First-principles data

ZrUPbO6 [P-31c, no. 163] / r²SCAN / dNN(U–O): 2.09 angstrom / dNN(Zr–O): 2.11 angstrom / dNN(Pb–O): 2.59 angstrom